DFT results

Task: estimate the vdW-DF-cx result for orthorhombic dicalcium silicide.
Answer: total spin moment 0.00 μB per formula unit

Task: estimate the r²SCAN+U result for Sr$_{2}$MoO$_{5}$ (P1).
Answer: total spin moment 0.00 μB per formula unit

Task: estimate the r²SCAN result for Tb$_{2}$Er$_{3}$Ge$_{4}$ (P2$_{1}$/c) (remark: 4f moments left out).
Answer: total spin moment 0.00 μB per formula unit

Task: estimate the HSE06 result for Ho$_{2}$SiI$_{2}$ (R$\bar{3}$m) (remark: 4f moments left out).
Answer: total spin moment 0.00 μB per formula unit